r2SCAN meta-GGA predicts that BaPd2Sb2Zr [P-3m1, #164] ((0001) in-plane biaxial strain of -1.5%) has an electronic DOS in a window of about ±0.2 eV centered on the Fermi energy of 0.457 states/eV per atom, a strain-induced change in total energy of 6.649 meV/atom and a mean in-plane stress (negative in compression) of -2.800 GPa. GGA-PBEsol gives AsCsCu [C2/m, #12] ((100) in-plane biaxial strain of -0.5%) an electronic DOS in a window of about ±0.2 eV centered on the Fermi energy of 0.679 states/eV per atom. WC predicts that the As2Ni5Sn(0 0 1) surface [Immm, #71] (thickness t = 5.6 Å) has an electronic DOS in a window of about ±0.2 eV centered on the Fermi energy of 0.872 states/eV per atom. optB88-vdW predicts that La2Rh3Al [R-3m] has an electronic DOS in a window of about ±0.2 eV centered on the Fermi energy of 0.407 states/eV per atom. HSE06 hybrid DFT predicts that AlCoHgRh [F-43m, #216] (lattice fixed to that of RhCoZnAl) has an electronic DOS in a window of about ±0.2 eV centered on the Fermi energy of 0.270 states/eV per atom and a largest single-site spin moment (m_max) of 0.009 μ_B. r2SCAN+D3(BJ) predicts that the (100) surface of CaSc2Zn9 [C2/m] (4.3 Å film) has an electronic DOS in a window of about ±0.2 eV centered on the Fermi energy of 0.830 states/eV per atom. r2SCAN+rVV10 predicts that InLu2S [R-3m, #166] has an electronic DOS in a window of about ±0.2 eV centered on the Fermi energy of 0.392 states/eV per atom and a mean magnitude of the group velocity on the Fermi surface of 5.594 10⁵ m/s. PBEsol+SOC predicts that the AuNi2Pt3(1 1 0) surface [P4/mmm, #123] (thickness t = 3.9 Å) has an electronic DOS in a window of about ±0.2 eV centered on the Fermi energy of 1.619 states/eV per atom, a largest single-site spin moment (m_max) of 0.719 μ_B and a largest orbital moment magnitude on any atom of 0.117 μ_B. WC gives Mo2Pt2W [I4mm, #107] an electronic DOS in a window of about ±0.2 eV centered on the Fermi energy of 0.574 states/eV per atom. GGA-PBEsol gives the (100) surface of Ti2Ta2Zn [Fmmm] (3.5 Å film) (remark: doubtful) an electronic DOS in a window of about ±0.2 eV centered on the Fermi energy of 1.508 states/eV per atom. PBEsol+SOC predicts that Co2Ni3Pt [P3m1, #156] has an electronic DOS in a window of about ±0.2 eV centered on the Fermi energy of 1.256 states/eV per atom, a largest single-site spin moment (m_max) of 1.762 μ_B and a largest orbital moment magnitude on any atom of 0.087 μ_B. r2SCAN+SOC gives the Cu4HfZn4(1 1 0) surface [I4/mmm, #139] (thickness t = 11.9 Å) an electronic DOS in a window of about ±0.2 eV centered on the Fermi energy of 0.430 states/eV per atom.